{"formula": "Ag4P3Se4", "sg": "P-1", "xc": "r2SCAN", "cell volume [Å³]": 517.0, "number of atoms in the cell": 22}
{"formula": "Ga4GeSb2Te", "sg": "I-42m", "xc": "HSE06", "cell volume [Å³]": 445.1, "number of atoms in the cell": 16}
{"formula": "BaCaSe3Zn", "sg": "Cm", "xc": "MACE-MPA-0 (machine-learned potential)", "cell volume [Å³]": 1403, "number of formula units Z": 8}
{"formula": "YRh", "sg": "P21/m", "xc": "r2SCAN+SOC", "conventional cell volume [Å³]": 84.24, "number of formula units Z": 2}
{"formula": "Hf2Ir", "sg": "I4/mmm", "xc": "r2SCAN+D3(BJ)+SOC", "unit cell volume [Å³]": 110.0, "number of formula units Z": 2}
{"formula": "tin(IV) oxide (SnO2)", "sg": "P3121", "xc": "PET-OMAD-S (machine-learned potential)", "unit cell volume [Å³]": 148.3, "number of formula units Z": 3}
{"formula": "HgMgSe3Zn", "sg": "P3m1", "xc": "PET-MAD-S 1.6 (machine-learned potential)", "volume of the conventional unit cell (6 atoms) [Å³]": 157.2}
{"formula": "PdTl6", "sg": "P4/mmm", "xc": "PBEsol", "volume of the conventional unit cell [Å³]": 187.0, "number of atoms in the cell": 7}